Simulation summary

When NiFeTa₄O₁₂ (Cmmm) (calculated at 600 K) is calculated with r2SCAN+U, the median mean free path (MFP) of heat-conducting phonons is 7.3 nm, the κ-weighted median phonon speed is 2.7 km s⁻¹ and the median relaxation time τ of the heat carriers is 2.5 ps.
When CuFeF6 (R-3) (at 600 K) is calculated with r2SCAN+U, the median mean free path (MFP) of heat-conducting phonons is 7.6 nm, the κ-weighted median phonon speed is 3.1 km s⁻¹ and the median relaxation time τ of the heat carriers is 2.4 ps.